Calculated properties

V₂AgPd₅ (space group I4/mmm) by DFT (r2SCAN) (remark: not the ground state) => volume of the conventional unit cell (Z = 2) 239.4 Å³, volume per atom 14.96 Å³
K₂TeO₃ (space group P3̄) by DFT-PBEsol => volume of the conventional unit cell (Z = 2) 238.5 Å³, volume per atom 19.88 Å³
Be₂Br₃I (space group Cm) by rev-vdW-DF2 => volume of the conventional unit cell 342.4 Å³, number of formula units Z 2
NaLiNb₂O₆ (space group R3) by DFT-PBE => volume of the conventional unit cell (hexagonal axes, 30 atoms) 358.4 Å³